Simulation summary

Compound & Symmetry & System & Functional & Theoretical band gap [eV] \\
\hline
cubic Ra₂PtPuO₆ (radium platinum plutonium oxide) & Fm3̄m & - & HSE06 hybrid DFT & 2.71 \\
monoclinic Zn₃CdHgSeTe₄ & Pm & ε_[010] = +3%, uniaxial & HSE06 hybrid DFT & 0.74 \\